{"compound": "Rb2GeS3", "space_group": "C2/m", "system": "(001) surface, ending in S over Rb, from the bulk band edges", "method": "r2SCAN+rVV10", "surface electron affinity [eV]": 2.5}
{"compound": "ordered BaSe₀.₈S₀.₂", "space_group": "Immm, orthorhombic", "system": "(001) surface, half a plane of BaSe termination above BaS, from the bulk band edges", "method": "DFT-HSE06", "surface electron affinity [eV]": 2.1}
{"compound": "InAg₂CaF₈", "space_group": "P2/m, monoclinic", "method": "DFT-r2SCAN", "ρ [g/cm3]": 5.43}
{"compound": "Zn₃AgMg", "space_group": "P2₁/m, monoclinic", "method": "DFT-r2SCAN", "Re(ε) at 633 nm": -17, "imaginary part of the dielectric function at 633 nm": 25}
{"compound": "Ga₂Rh₃La₃", "space_group": "Cmcm, orthorhombic", "method": "DFT-r2SCAN", "electron occupation of the 5d subshell per lanthanum atom": 2.1, "DOS-weighted average of E − EF over occupied La 5d states [eV]": -2.28, "electron occupation of the 4f subshell per lanthanum atom": 0.2, "DOS-weighted average of E − EF over occupied La 4f states [eV]": -1.86, "electron occupation of the 4d subshell per rhodium atom": 8.4, "DOS-weighted average of E − EF over occupied Rh 4d states [eV]": -2.41}
{"compound": "Ni3InSi2", "space_group": "P6/mmm", "method": "DFT (LDA)", "theoretical bandgap energy [eV]": 0.0}
{"compound": "Cu6Sn5", "space_group": "C2/c", "system": "at 300 K", "method": "DFT-r2SCAN", "cubic anharmonicity of the forces at classical thermal amplitudes as a percentage of the harmonic term": 24, "percentage contribution of four-phonon processes to the scattering of heat-carrying phonons": 9, "percentage of κ_lat carried by phonon coherences": 22}
{"compound": "alpha-Sn2P2O7", "space_group": "P21/c", "method": "r2SCAN shifted to the HSE06 gap", "refractive index n at 21° from [100] (λ = 589 nm)": 1.85, "principal refractive index at 589 nm (axis inclined 46° to c)": 1.89, "refractive index nb at 589 nm": 1.89}
{"compound": "BaO₆", "space_group": "C2/c, monoclinic", "method": "r2SCAN and HSE06", "strongest infrared line wavenumber [cm^-1]": 1179, "highest infrared intensity among the vibrational modes [km/mol]": 1451, "ΣI_IR [km/mol]": 3239, "highest longitudinal-optic (LO) polar mode frequency [cm^-1]": 1254}
{"compound": "NaHS₃", "space_group": "P2₁, monoclinic", "method": "DFT-r2SCAN", "average net Bader charge per Na atom [e]": 0.88, "average net Bader charge per H atom [e]": 0.14, "average net Bader charge per S atom [e]": -0.34}
{"compound": "Sr2TiO(PO4)2", "space_group": "Cc", "system": "Ho on Sr's site, site 4a at 0 0.38 0.5", "method": "r2SCAN with HSE06 band edges", "remark": "further charges may be stable", "FWHM at 300 K of the luminescence from hole capture by a centre of charge 0 [eV]": 0.70}
{"compound": "C₁₀H₆Br₄Cl₂CuN₂", "space_group": "C2/c, monoclinic", "method": "DFT-HSE06", "theoretical direct band gap [eV]": 2.95}
{"compound": "FeLuH₅", "space_group": "Cmcm, orthorhombic", "method": "DFT-r2SCAN", "C11 [GPa]": 219, "C12 [GPa]": 47.4, "C13 [GPa]": 48.3, "C22 [GPa]": 165, "C23 [GPa]": 31.2, "C33 [GPa]": 224}
{"compound": "C₂₆H₃₂Cd₂N₆O₁₂", "space_group": "P-1, triclinic", "method": "r2SCAN+rVV10 shifted to the HSE06 gap", "refractive index n (λ → ∞)": 1.72, "optical permittivity ε_opt": 2.97, "refractive index at 589 nm": 1.76, "long-wavelength birefringence": 0.290, "birefringence Δn at 589 nm": 0.324, "νd": 27}
{"compound": "Ru4Al3B2", "space_group": "P4/mmm", "method": "r2SCAN with spin–orbit coupling", "remark": "The undoped crystal's own electrons and holes change the coefficient by 10 μV/K or more up to 10²¹ per cm³ at 300 K, up to 10²¹ at 600 K and up to 10²¹ at 900 K, and the second set's often at heavier doping and lower temperature too. Those values hang on the overlap, and on giving electrons and holes the same relaxation time. r2SCAN can close a real gap. HSE06 gives these bands no gap", "S (undoped, τ ∝ 1/DOS, 300 K) [μV K⁻¹]": -3, "S (undoped, τ ∝ 1/DOS, 600 K) [μV K⁻¹]": -9, "S (undoped, τ ∝ 1/DOS, 900 K) [μV K⁻¹]": -18}
{"compound": "GeSi₄S₆", "space_group": "F-43m, cubic", "system": "carriers: both", "method": "a thermal average over PBEsol's bands (fitted to HSE06's, with spin-orbit coupling)", "conductivity effective mass of holes from the HSE06 band structure [m0]": 2.393}
{"compound": "AuAgCa₂", "space_group": "Amm2, orthorhombic", "method": "DFT-r2SCAN", "mean atomic volume [Å³ per atom]": 26}
{"compound": "NpBaNaCl₆", "space_group": "P-31c, trigonal", "method": "r2SCAN+U", "ΔHf [eV per atom]": -2.5}
{"compound": "CoZnGa", "space_group": "Pmmm", "system": "(010) surface", "method": "DFT-r2SCAN", "E_surf [J/m²]": 1.8}
{"compound": "GeO (germanium monoxide)", "space_group": "Pca2₁, orthorhombic", "method": "r2SCAN and r2SCAN+rVV10", "highest longitudinal-optic (LO) polar mode frequency [cm^-1]": 657}
{"compound": "AgK₂SbS₄", "space_group": "Pnn2, orthorhombic", "system": "K-site Ba, under growth conditions most conducive to the defect, on the 2a site at (0, 0, 0)", "method": "r2SCAN+rVV10 with HSE06 band edges", "formation energy with the Fermi level at midgap [eV]": 0.80}
{"compound": "PdLa₅Te₂", "space_group": "Pbam, orthorhombic", "method": "r2SCAN+rVV10", "electron occupation of the 5d subshell per lanthanum atom": 2.3, "DOS-weighted average of E − EF over occupied La 5d states [eV]": -1.81, "electron occupation of the 4f subshell per lanthanum atom": 0.1, "DOS-weighted average of E − EF over occupied La 4f states [eV]": -1.71, "electron occupation of the 4d subshell per palladium atom": 9.1, "DOS-weighted average of E − EF over occupied Pd 4d states [eV]": -3.75}
{"compound": "AlZr₂Sc", "space_group": "P4/mmm, tetragonal", "method": "DFT-r2SCAN", "distance between the nearest scandium and aluminum atoms [Å]": 3.10, "Zr–Zr nearest-neighbor distance [Å]": 3.10}
{"compound": "Sr6Ge3N4", "space_group": "Ccce", "method": "DFT-PBEsol", "net magnetization [μB/atom]": 0.0}
{"compound": "BaAgCrSe3", "space_group": "P21/m", "method": "DFT-r2SCAN", "bulk/shear modulus ratio": 2.02, "longitudinal sound velocity vL [km s⁻¹]": 3.73, "transverse speed of sound [km s⁻¹]": 2.04, "mean sound speed [km s⁻¹]": 2.27, "Debye temperature [K]": 234, "minimum lattice thermal conductivity [W/mK]": 0.52}
{"compound": "zircon-type neodymium chromate(V)", "method": "r2SCAN+U", "remark": "has imaginary modes; without LO-TO splitting", "ω_max(Γ) [cm^-1]": 883}
{"compound": "PuBaK₂F₈", "space_group": "I-4m2, tetragonal", "method": "r2SCAN+U", "distance between the nearest plutonium and fluorine atoms [Å]": 2.28, "distance between the nearest barium and fluorine atoms [Å]": 2.65, "distance between the nearest potassium and fluorine atoms [Å]": 2.68}
{"compound": "AgCu₅Co₄La₂", "space_group": "C2/m, monoclinic", "method": "DFT-r2SCAN", "mean atomic volume [Å³ per atom]": 16}
{"compound": "RhFe₄", "space_group": "R-3m, rhombohedral", "method": "DFT-r2SCAN", "magnetic moment at the Rh site [μB]": 0.99}
{"compound": "PaCl₅ (protactinium pentachloride)", "space_group": "C2/c, monoclinic", "system": "(110) surface", "method": "r2SCAN+rVV10", "E_surf [J/m²]": 0.1}
{"compound": "AlGa₂Y₆", "space_group": "Immm, orthorhombic", "method": "DFT-r2SCAN", "net magnetization [μB/atom]": 0.0}
{"compound": "PuY₂Rb₃Te₆", "space_group": "C2/m, monoclinic", "method": "r2SCAN+rVV10", "energy above hull (E_hull) [meV atom⁻¹]": 0.0, "cohesive energy (E_coh) [eV per atom]": 4.08, "ρ [g/cm3]": 5.34, "energy of formation including the spin-orbit interaction [eV per atom]": -1.577}